Task: estimate the SG4 result for K₃H₂F [Immm] (at 4.5 GPa).
Answer: lowest optical phonon at the zone centre (negative if imaginary) 109.3 cm⁻¹, mean electronic relative permittivity 2.616 and long-wavelength refractive index (mean over directions) 1.617

Q: What does r²SCAN with HSE06 band edges give for a Mn dopant on a Sc site in zircon-type ScAsO₄ [I4₁/amd] (remark: further charges may be stable)?
A: The zero phonon line (electron capture at charge 0) is 3.44 eV, the relaxation energy (electron capture at charge 0) is 1.13 eV, the mean phonon energy (electron capture at charge 0) is 67 meV, the lower bound on the Huang Rhys factor (electron capture at charge 0) is 16.8, the classical barrier to nonradiative capture (electron capture at charge 0) is 1.17 eV and the emission peak if radiative (electron capture at charge 0) is 2.30 eV.

Task: estimate the r²SCAN+U result for RaCrP₂O₈ [C2/m].
Answer: electron mass (along a) 0.50 m_e and electron mass (along b) 4.5 m_e

Q: What does DFT (r2SCAN) give for AlZn₄Hf₅ [P4/mmm]?
A: The permittivity at 633 nm (ε1) is 4.1 and the permittivity at 633 nm (ε2) is 26.

Task: estimate the revPBE result for tetragonal BiOBr (remark: it relaxed far from the starting structure; without LO-TO splitting).
Answer: highest zone-center phonon frequency 467 cm⁻¹

Q: What does PET-OMat-S (machine-learned potential) give for Ga₃Y₂ [Cmcm]?
A: The formation energy is -0.66 eV per atom.

Q: What does DFT (r2SCAN) give for Mn₂CaAsN [Cmcm]?
A: The net magnetic moment is 0.00 μB per atom.

Q: What does DFT (r2SCAN) give for Bi₃Pd₁₂Te [P4/mmm]?
A: The states at the Fermi level is 0.75 per eV per atom.